Computed values

Compound; Space group; Case; Method; Remark; Result
Sr2CaF6; Immm; -; r²SCAN+U, at the ground state's structure; -; estimated depth of the Eu²⁺ 5d level below the conduction band minimum 0.40 eV
BaCa2MgCl8; P2/m; -; r²SCAN+rVV10; -; "me*[010] 0.55 m₀; CB effective mass me* at 11° from the a* direction 0.59 m₀; electron m* at 11° relative to the c axis 0.70 m₀"
K4Nb8SiO18(PO4)4; P-4m2; -; DFT (r2SCAN); -; "K 3p orbital occupancy per atom 6.0; barycentre of the filled part of the K 3p band referenced to the valence band edge Ev -11.57 eV; Nb 4d orbital occupancy per atom 2.5; barycentre of the filled part of the Nb 4d band referenced to the valence band edge Ev -4.04 eV; Si 3p orbital occupancy per atom 0.9; barycentre of the filled part of the Si 3p band referenced to the valence band edge Ev -3.67 eV"
AcReH9; P63/mmc; -; DFT (r2SCAN); -; "colour parameter L* 55; CIELAB a* -13; CIE b* 16; chroma (C*ab) 21"
Sc2ZrRh5B2; P4/mbm; -; DFT (r2SCAN); -; "magnitude of the Zr quadrupole coupling constant 3.53 MHz; highest-frequency Zr NQR line 1.06 MHz; principal EFG component Vzz at the B site -0.33 ×10²¹ V/m²; B-site field-gradient asymmetry parameter 0.40; magnitude of the B quadrupole coupling constant 0.324 MHz; highest-frequency B NQR line 0.166 MHz"
BaZnF4; Pnma; -; DFT (r2SCAN); -; "magnitude of the Zn quadrupole coupling constant 12.3 MHz; highest-frequency Zn NQR line 3.27 MHz"
orthorhombic Si2N2O; -; interstitial Cu diffusion, neutral, unpaired electrons: 1; RPA+ on r²SCAN's orbitals; "The program warned of lost_moment; this method missed its lab check"; diffusion barrier along [0 0 1] 0.26 eV
amorphous Mg70Ag15Cu15; -; -; DFT (r2SCAN); "a learned potential made the glass; this method failed its lab check"; "thermal conductivity at 300 K 9.56 W/m-K; κel(300 K) 9.04 W/m-K; κL(300 K) 0.52 W/m-K"